Computed values

crystal	symmetry	system	functional	remark	mean free path l_e of conduction electrons at room temperature [nm]
YB6	Pm-3m	at 5 GPa	r²SCAN	doubtful	4.140
NbW7	#229	-	GGA-PBEsol	-	22.39
rock-salt YS	#225	-	GGA-PBEsol	-	5.135
bcc V	-	at 8 GPa	r²SCAN	-	1.510